Computed values

| Crystal | Symmetry | Method | Remark | Result |
|---|---|---|---|---|
| tetragonal LaMg₂InGa | I4mm | DFT (r2SCAN) | - | elastic modulus c11 96.5 GPa; elastic modulus c12 34.4 GPa; elastic modulus c13 33.4 GPa; elastic modulus c33 99.3 GPa; elastic modulus c44 49.2 GPa; elastic modulus c66 42.9 GPa |
| SrCaGe4 | Immm | DFT (r2SCAN) | - | elastic modulus c44 19.2 GPa; elastic modulus c55 33.5 GPa; elastic modulus c66 13.0 GPa |
| hexagonal Ca₆RhBi₂ | P-62m | r²SCAN+rVV10 | - | elastic modulus c11 69.8 GPa; elastic modulus c12 25.9 GPa; elastic modulus c13 24.2 GPa; elastic modulus c33 65.3 GPa; elastic modulus c44 25.9 GPa |
| tetragonal Hf₂FeNiIr₂Al₂ | P-4m2 | DFT (r2SCAN) | - | elastic modulus c11 316 GPa; elastic modulus c12 108 GPa; elastic modulus c13 151 GPa; elastic modulus c33 282 GPa; elastic modulus c44 98.3 GPa; elastic modulus c66 31.8 GPa |
| tetragonal LaRhAl₆ | P4/mmm | DFT (r2SCAN) | - | elastic modulus c11 174 GPa; elastic modulus c12 45.3 GPa; elastic modulus c13 60.2 GPa; elastic modulus c33 165 GPa; elastic modulus c44 58.1 GPa; elastic modulus c66 52.5 GPa |
| tetragonal BaMn₄O₈ | I4/m | r²SCAN+U | - | elastic modulus c16 -30.9 GPa |
| monoclinic Ag₄Au | C2/m | DFT (r2SCAN) | - | elastic modulus c46 10.6 GPa |
| Mg6InGa | C2/m | DFT (r2SCAN) | - | elastic modulus c46 -1.0 GPa |
| ZrAuIn | F-43m | DFT (r2SCAN) | - | elastic modulus c11 179 GPa; elastic modulus c12 89.1 GPa; elastic modulus c44 64.7 GPa |
| tetragonal CrSnVO₆ | P4₂nm | r²SCAN+U | - | elastic modulus c11 271 GPa; elastic modulus c12 195 GPa; elastic modulus c13 154 GPa; elastic modulus c33 462 GPa; elastic modulus c44 110 GPa; elastic modulus c66 219 GPa |
| monoclinic Bi₅Fe₂O₁₂ | C2/m | r²SCAN+U | - | elastic modulus c46 2.9 GPa |
| tetragonal Ni₂AuZn₄ | I4/mmm | DFT (r2SCAN) | elastically unstable | elastic modulus c11 133 GPa; elastic modulus c12 147 GPa; elastic modulus c13 113 GPa; elastic modulus c33 165 GPa; elastic modulus c44 68.3 GPa; elastic modulus c66 81.5 GPa |
| hexagonal Pr₃WO₆Cl₃ | P6₃/m | DFT (r2SCAN) | - | elastic modulus c11 180 GPa; elastic modulus c12 71.3 GPa; elastic modulus c13 56.8 GPa; elastic modulus c33 223 GPa; elastic modulus c44 51.5 GPa |
| hexagonal Y₃Rh₂PtIn₃ | P-62m | DFT (r2SCAN) | - | elastic modulus c11 143 GPa; elastic modulus c12 96.3 GPa; elastic modulus c13 91.3 GPa; elastic modulus c33 128 GPa; elastic modulus c44 48.6 GPa |
| Ba3NiGe2O8 | P-3m1 | r²SCAN+U | - | elastic modulus c11 167 GPa; elastic modulus c12 68.0 GPa; elastic modulus c13 43.2 GPa; elastic modulus c33 245 GPa; elastic modulus c44 39.1 GPa; elastic modulus c14 2.9 GPa |
| triclinic La₄Co₃MnO₁₂ | P-1 | r²SCAN+U | - | elastic modulus c45 0.8 GPa; elastic modulus c46 0.9 GPa; elastic modulus c56 0.8 GPa |